Simulation summary

| crystal | symmetry | theory | result |
|---|---|---|---|
| PbFe12O19 | P63/mmc | HSEsol | unit cell volume 672.6 Å³; number of atoms in the cell 64; volume per atom 10.51 Å³ |
| sodium vanadium tungsten oxide (NaVWO₆) | Cc | DFT (r2SCAN) | cell volume 515.5 Å³; number of atoms in the cell 36 |
| SrAg₂SiTe₄ | I222 | optB88-vdW | volume of the conventional unit cell 505.4 Å³; number of atoms in the cell 16; volume per atom 31.59 Å³ |
| Pt5ZnSe | P4/mmm | DFT (LDA) | conventional cell volume 109.9 Å³; number of formula units Z 1; volume per atom 15.70 Å³ |
| barium strontium tin telluride (BaSr₃Sn₂Te₆) | P1 | DFT (r2SCAN) | volume of the unit cell 455.7 Å³; number of formula units Z 1 |
| GdVO₄ (gadolinium vanadate) | I4₁/amd | DFT (r2SCAN) | unit cell volume (Z = 4) 330.0 Å³; volume per atom 13.75 Å³ |
| rubidium praseodymium thulium selenide (Rb₃PrTm₂Se₆) | C2/m | r²SCAN+rVV10 | unit-cell volume (Z = 2) 728.9 Å³ |
| rubidium copper iodide (Rb₂CuI₃) | Pnma | DFT (r2SCAN) | unit-cell volume 963.8 Å³; number of atoms in the cell 24; volume per atom 40.16 Å³ |
| ordered Rb₂Zn₀.₅Cd₀.₅Ge₀.₅Sn₀.₅ | Cm | DFT (PBEsol) | conventional cell volume (16 atoms) 591.3 Å³; volume per atom 36.95 Å³ |
| NaICl₂ | R3̄m | r²SCAN+rVV10 | unit cell volume (hexagonal axes, Z = 3) 369.7 Å³; volume per atom 30.81 Å³ |
| Bi₆O₆TeBr₄ | Amm2 | hybrid DFT (HSE06) | unit-cell volume (68 atoms) 1539 Å³; volume per atom 22.63 Å³ |
| Na₃PN₂O₆ | Imm2 | SevenNet-l3i5 (machine-learned potential) | cell volume 346.3 Å³; number of atoms in the cell 24; volume per atom 14.43 Å³ |
| Sn₃GeSi₃ | Cm | DFT (LDA) | unit-cell volume (28 atoms) 701.0 Å³ |
| Ru2GeGa | P4/mmm | PET-OMat-S (machine-learned potential) | unit-cell volume 55.72 Å³; number of formula units Z 1; volume per atom 13.93 Å³ |
| Nb-Ag-Cu compound NbAgCu₄ | F4̄3m | DFT (r2SCAN) | unit cell volume 319.1 Å³; number of formula units Z 4 |
| BaGeO3 | P212121 | DFT (PBEsol) | unit cell volume (Z = 4) 334.1 Å³; volume per atom 16.70 Å³ |
| HgIn2Te4 | I-42m | vdW-DF-cx | unit cell volume (Z = 2) 482.4 Å³ |
| aluminum boride (Al₂B₅) | C2/m | DFT (r2SCAN) | conventional cell volume 249.2 Å³; number of formula units Z 4; volume per atom 8.900 Å³ |
| graftonite ferrous orthophosphate | - | r²SCAN+U | cell volume (Z = 4) 605.8 Å³; volume per atom 11.65 Å³ |
| VO2(ClO2) | P21 | r²SCAN+rVV10 | unit cell volume (Z = 2) 158.3 Å³ |
| rubidium lanthanum lead fluoride (RbLaPbF₆) | P3 | r²SCANh | cell volume V 145.0 Å³; number of formula units Z 1; volume per atom 16.12 Å³ |
| Mn2AlB4 | Immm | DFT (r2SCAN) | cell volume V 117.6 Å³; number of formula units Z 2; volume per atom 8.400 Å³ |
| magnesium zinc cadmium oxide (Mg₄ZnCdO₆) | C2/m | vdW-DF2 | volume of the unit cell 258.7 Å³; number of atoms in the cell 24 |
| TiO(OH)2 | Amm2 | r²SCAN+rVV10 | unit cell volume (12 atoms) 102.2 Å³ |
| Zr6RuOs2 | I4/mcm | DFT (r2SCAN) | unit cell volume (36 atoms) 736.6 Å³ |
| hafnium ruthenium silicide (HfRuSi) | F4̄3m | DFT (PBE) | cell volume V 221.0 Å³; number of formula units Z 4 |
| MoAgCu2 | Pmm2 | PET-OMAD-S (machine-learned potential) | unit cell volume 55.39 Å³; number of formula units Z 1 |
| calcium gold copper germanide (CaAuCuGe₂) | I4̄m2 | PET-OMAD-S (machine-learned potential) | volume of the unit cell (Z = 2) 184.9 Å³; volume per atom 18.49 Å³ |
| SrCaIr4In4 | Cmmm | DFT (r2SCAN) | unit-cell volume 443.0 Å³; number of formula units Z 2; volume per atom 22.15 Å³ |
| BaCa2Zn2Ga2 | R-3m | PET-MAD-S 1.6 (machine-learned potential) | volume of the unit cell (hexagonal axes) 563.5 Å³; number of formula units Z 3 |
| olivine cadmium orthogermanate | - | rev-vdW-DF2 | unit cell volume 390.6 Å³; number of formula units Z 4 |
| Ni-Pd compound NiPd | R3̄m | DFT (LDA) | cell volume (hexagonal axes, Z = 3) 74.20 Å³ |